formula	space group	case	method	remark	result	experimental value
Ag₃Cs₂FrSb₂	R3̄m	-	PET-MAD-S 1.6 (machine-learned potential)	-	minimum optical phonon frequency ω_min at the Γ point (imaginary modes negative) 25.58 cm-1	-
Ba3SmRu2O9	P63/mmc	-	r²SCAN	-	Vzz(Ru) -9.86 ×10²¹ V/m²; asymmetry parameter of the electric field gradient at Ru 0.08; absolute value of the nuclear quadrupole coupling constant of ruthenium 110 MHz; maximum ruthenium nuclear quadrupole resonance (NQR) frequency 32.9 MHz	-
C₂₀H₁₂Cd₃N₁₄S₆	P1̄	-	r²SCAN+rVV10	-	calculated bandgap energy 2.45 eV	-
SmCuGa3	I4mm	-	r²SCAN	-	elastic shear modulus 48.0 GPa; Young's modulus of elasticity 123 GPa; negative ratio of transverse to axial strain 0.28; volumetric mass density 7.81 g/cm^3; bulk modulus −V(∂P/∂V) 93.2 GPa; universal elastic anisotropy (AU) 0.52	-
Al₈Cu₄Pr	I4/mmm	-	r²SCAN	-	ħω_p 4.5 eV; rms electron speed at EF 0.71 ×10⁶ m/s; spin-summed density of states at the Fermi energy 0.24 per eV per atom; electron-phonon coupling parameter λep 0.25; electron-phonon coupling parameter for transport 0.25; λtr-weighted median phonon energy 21 meV	-
NaSbSe2	R-3m	on the lattice of NaGdSe2	GGA-PBEsol	-	minimum optical phonon frequency ω_min at the Γ point (imaginary modes negative) 70.37 cm-1	-
A15 trichromium silicide	-	-	HSE06+D3	-	spin moment per Cr atom 3.14 Bohr magnetons	-
VZrO₄	C2/m	at 600 K	r²SCAN+U	-	third- to second-order force ratio F3/F2 in percent at classical thermal displacements 21; percentage contribution of four-phonon processes to the scattering of heat-carrying phonons 21; coherence contribution to lattice thermal conductivity in percent 23	-
Ga₂AuLa₈	C2/m	-	r²SCAN	-	C11 47.0 GPa; C12 29.2 GPa; C13 25.6 GPa; C22 65.6 GPa; C23 38.6 GPa; C33 53.0 GPa	-
Al₂Ca₅Sb	I4/mcm	-	r²SCAN	-	total spin magnetization with SOC 1.84 μB per formula unit	-
strontium metavanadate	C2/m	-	r²SCAN	-	calculated bandgap energy 2.84 eV	-
MnBSi	P2₁/m	(010) slab, 4.3 Å film	r²SCAN	doubtful	electron work function 4.60 eV	-
PtSrSi	P2₁3	-	HSE06 with spin–orbit coupling	-	Seebeck coefficient α at 300 K without doping 6 uV/K; Seebeck coefficient α at 600 K without doping 13 uV/K; Seebeck coefficient α at 900 K without doping 20 uV/K	-
ordered Hf₀.₅Zr₀.₅O₂	Pc	Al-for-Zr substitution next to an Y-for-Hf substitution, an ordered alloy	PBE0	the host may rearrange around Al_Zr–Y_Hf(+1); the host may rearrange around Al_Zr(+1)	Eb (positive means attraction) for (Al_Zr–Y_Hf)¹⁺ formed from Al_Zr¹⁺ + Y_Hf⁰ 1.35 eV	-
Pd₂Zr₂Hf	P4/mbm	-	r²SCAN	-	atomic volume 19.6 Å^3/atom	-
BiTe₂	C2/m	-	r²SCAN+rVV10	-	phonon contribution to the Helmholtz free energy (T = 50 K) 13 meV/atom; phonon contribution to the Helmholtz free energy (T = 100 K) 4 meV/atom; phonon contribution to the Helmholtz free energy (T = 200 K) -32 meV/atom; phonon contribution to the Helmholtz free energy (T = 298 K) -79 meV/atom; phonon contribution to the Helmholtz free energy (T = 600 K) -268 meV/atom; phonon contribution to the Helmholtz free energy (T = 1000 K) -579 meV/atom	-
TiAsO₄F	C2/m	-	HSE	-	calculated Eg^dir 4.929 eV	-
LiH2C5O4	P-1	electrons	r²SCAN with spin–orbit coupling	The electrons are so heavy that they may hop rather than move in bands, which the calculation assumes	Seebeck coefficient (1e+18 cm⁻³ doping, 300 K) -724 uV/K; Seebeck coefficient (1e+19 cm⁻³ doping, 300 K) -526 uV/K; Seebeck coefficient (1e+20 cm⁻³ doping, 300 K) -328 uV/K; Seebeck coefficient (1e+21 cm⁻³ doping, 300 K) -130 uV/K	-
AlCuPtRh	Pmmm	-	GGA-PBEsol	-	B0 219 GPa	-
PrSbTe	P4/nmm	-	r²SCAN	-	width of the spectral range with hyperbolic behavior 0.43 eV; CIE 1976 a,b chroma 14; L* value 61.2; colour coordinate a* 5; CIELAB b* -13; minimum plasma frequency over polarization directions 1.01 eV	-
VTi₂O₅	C2/c	-	r²SCAN+U	-	largest atom-resolved magnetic moment 2.02 Bohr magnetons; saturation magnetic polarisation Js 0.00 T; ferromagnetic stabilization energy relative to the lowest competing magnetic order -4 meV per magnetic atom	-
2H delafossite copper aluminum oxide	-	Al-on-Cu antisite, in the growth that favours it most	r²SCAN with HSE06 band edges	-	formation energy E_f of the defect with charge 0 for a Fermi level at the top of the valence band 5.50 eV; formation energy E_f of the defect with charge -1 for a Fermi level at the top of the valence band 8.59 eV; formation energy E_f of the defect with charge -2 for a Fermi level at the top of the valence band 12.11 eV	-
BaAsN	C2/m	-	r²SCAN+rVV10	-	formation energy per atom -0.85 eV atom⁻¹	-
1:2 ordered perovskite barium zinc tantalate	-	-	HSE	-	calculated direct band gap 5.21 eV; calculated energy gap including spin-orbit interaction 4.96 eV; volumetric mass density 7.93 g/cm^3; ΔE vs. competing phases -32 meV/atom	density 7.944 g/cm³ (perovskite, theoretical density from lattice constants)